Simulation summary

| Compound | Symmetry | Case | Theory | Remark | Result |
|---|---|---|---|---|---|
| Ho$_{2}$O$_{2}$(CN$_{2}$) | #164 | (01$\bar{1}$1) surface | r²SCAN+rVV10 | - | surface energy 1.0 J/m2 |
| Cs$_{2}$CaH$_{2}$F$_{2}$ | #139 | - | HSE06 | - | calculated minimum vertical gap between the valence and conduction bands 4.57 eV; calculated band gap including spin-orbit coupling 4.57 eV |
| La$_{2}$BiSe | #166 | - | r²SCAN+rVV10 | metallic, and in good metals electrons carry most of the heat | Pugh's ratio B/G 1.83; longitudinal sound velocity v$_{L}$ 3.85 km/s; v$_{t}$ 2.16 km/s; Debye velocity 2.41 km/s; Debye characteristic temperature 226 K; minimum lattice thermal conductivity 0.45 W/mK |
| Li$_{4}$Zn$_{2}$GaSbS$_{8}$ | #5 | - | r²SCAN+rVV10 | - | volume 20 Å^3/atom |
| LaHfTaO$_{6}$ | #163 | absolute temperature 600 K | r²SCAN | - | frequency below which phonons contribute 50% of κ$_{L}$ in 100 nm grains 56 cm⁻¹; frequency below which phonons contribute 90% of κ$_{L}$ in 100 nm grains 225 cm⁻¹ |
| Y$_{3}$GeSe$_{2}$ | #164 | - | r²SCAN | - | ħω_p 3.86 eV; rms electron group velocity at E$_{F}$ 6.96 ×10⁵ m/s; ρ$_{0}$ × λ 23.4 ×10⁻¹⁶ Ω m²; ħω_p,min 3.59 eV; highest plasma frequency ω$_{p}$ in any direction 3.99 eV; best-axis ρλ 22.1 ×10⁻¹⁶ Ω m² |
| CsTl$_{2}$CdF$_{5}$ | #71 | - | r²SCAN | - | n(Cs 5p) per atom summed over filled states 5.9; mean energy of the filled cesium 5p states measured from the valence band edge -6.36 eV; n(Tl 6s) per atom summed over filled states 1.8; mean energy of the filled thallium 6s states measured from the valence band edge -2.45 eV; n(Tl 6p) per atom summed over filled states 0.5; mean energy of the filled thallium 6p states measured from the valence band edge -2.96 eV |
| MoB | I41/amd | - | rSCAN | - | DOS near E$_{F}$ (about ±0.4 eV) 0.337 states/eV per atom |
| MgSnVO$_{3}$F$_{3}$ | #31 | - | r²SCAN | - | density 4.86 g cm⁻³; energy relative to competing phases 27 meV/atom; cohesive energy 5.18 eV/atom |
| CaSe$_{2}$ | #140 | - | r²SCAN | - | mean vibrational wavenumber of the Ca sublattice 162 cm⁻¹; mean vibrational wavenumber of the Se sublattice 133 cm⁻¹ |
| Mg$_{2}$AgZn | #47 | - | r²SCAN | - | ħω_p 7.78 eV; rms electron group velocity at E$_{F}$ 12.2 ×10⁵ m/s; ρ$_{0}$ × λ 10.3 ×10⁻¹⁶ Ω m²; ħω_p,min 7.72 eV; highest plasma frequency ω$_{p}$ in any direction 7.85 eV; best-axis ρλ 10.1 ×10⁻¹⁶ Ω m² |
| CaAl2Te4 | P4/nbm | - | r²SCAN+rVV10 | - | Pugh's ratio B/G 1.84; longitudinal sound velocity v$_{L}$ 3.44 km/s; v$_{t}$ 1.93 km/s; Debye velocity 2.15 km/s; Debye characteristic temperature 203 K; minimum lattice thermal conductivity 0.41 W/mK |